Simulation summary

1. Ca$_2$MgZn$_3$ (No. 166): r2SCAN electronic density of states at the Fermi level N(E$_F$) 0.57 per eV per atom
2. YCuIn$_2$ (No. 139): r2SCAN electronic density of states at the Fermi level N(E$_F$) 0.28 per eV per atom
3. Sc$_2$RuPtGa$_4$ (No. 38): r2SCAN electronic density of states at the Fermi level N(E$_F$) 0.62 per eV per atom
4. Ti$_2$MnFe (No. 123): r2SCAN electronic density of states at the Fermi level N(E$_F$) 0.61 per eV per atom